Calculated properties

Cu3OTi3 (Fd-3m) / r2SCAN / mean linear CTE at 300 K: 9.4 ×10⁻⁶ K⁻¹ / average linear CTE (300–1000 K): 10.0 ×10⁻⁶ K⁻¹ / αL (full QHA, 300 K): 9.8 ×10⁻⁶ K⁻¹ / electronic thermal expansion coefficient αel: -0.2 ×10⁻⁶ K⁻¹ / Grüneisen parameter γ at 300 K: 1.52 / thermal pressure coefficient γV at 300 K: 4.6 MPa/K